Calculated properties

1. α-quartz SiO2 (P3221), O vacancy: DD-RSH-CAM (remark: further charges may be stable) transition level (0/2+) above E_v 4.55 eV, transition level (0/2+) below E_c 6.39 eV
2. Bi3 Ge2 Pt4 (C2/m): r²SCAN plasma energy ħω_p 4.73 eV, RMS Fermi velocity 7.36 ×10⁵ m/s, electrical resistivity times electron MFP 16.9 ×10⁻¹⁶ Ω m², minimum unscreened plasma frequency 3.06 eV, maximum plasma energy ħω_p 5.89 eV, ρλ along the most favorable axis 11.8 ×10⁻¹⁶ Ω m²